Calculated properties

At the HSE06 hybrid DFT level, CaYbH2Cl2 (P4mm) shows a computed band gap of 2.63 eV.